formula	space group	theory	static dielectric constant
thallium bismuth telluride	R-3m	r2SCAN+rVV10	95